First-principles data

| compound | space group | case | functional | remark | result |
|---|---|---|---|---|---|
| GaRhZr | P63/mmc | - | r2SCAN meta-GGA | - | ε1 at 633 nm -1.5; imaginary part of the relative permittivity at 633 nm 16 |
| BiO6RhTe | P-31c | electrons | r²SCAN+SOC | The undoped crystal's own electrons and holes change the coefficient by 10 μV/K or more up to 10¹⁸ per cm³ at 900 K, and the second set's often at heavier doping and lower temperature too. Those values hang on the gap, and on giving electrons and holes the same relaxation time. r2SCAN usually makes a gap too narrow. HSE06 gives these bands a gap of 2.36 eV | absolute Seebeck coefficient S(T = 900 K) at doping level N = 1e+18 cm⁻³ -675 μV K⁻¹; absolute Seebeck coefficient S(T = 900 K) at doping level N = 1e+19 cm⁻³ -520 μV K⁻¹; absolute Seebeck coefficient S(T = 900 K) at doping level N = 1e+20 cm⁻³ -323 μV K⁻¹; absolute Seebeck coefficient S(T = 900 K) at doping level N = 1e+21 cm⁻³ -133 μV K⁻¹ |
| In2IrO5 | Pnma | - | r2SCAN meta-GGA | - | net magnetization 0.0 μ_B/atom |
| Sr2AuAs | Fm-3m | - | r²SCAN+rVV10 | - | energy separation ΔE to the next valence band 1.00 eV |